With r²SCAN, we obtain for YScPd4Zn2 (R-3m) a shear modulus of 22.1 GPa, a Young's modulus of 61.8 GPa, a Poisson ratio of 0.40, a density of 8.42 g/cm³, a hydrostatic bulk modulus of 95.6 GPa and a universal anisotropy index of 5.4.
With r²SCAN, we obtain for BaSrInGa (Amm2) a shear modulus of 14.2 GPa, a Young's modulus of 35.9 GPa, a Poisson ratio of 0.26, a density of 4.72 g/cm³, a hydrostatic bulk modulus of 24.6 GPa and a universal anisotropy index of 1.3.